compound	symmetry	method	result
ordered Ga0.6Al0.4As0.8Sb0.2	No. 160	DFT-PBEsol	volume of the unit cell (hexagonal axes, 30 atoms) 720.7 Å³; volume per atom 24.02 Å³
Ti2NiAs	No. 11	DFT-r2SCAN	volume of the unit cell (Z = 2) 119.0 Å³
CuAgHgSnS4	I-4	DFT-r2SCAN	unit cell volume 366.8 Å³; number of formula units Z 2; volume per atom 22.93 Å³
NbRu2CoAl2	No. 51	DFT-r2SCAN	cell volume 164.1 Å³; number of atoms in the cell 12; volume per atom 13.67 Å³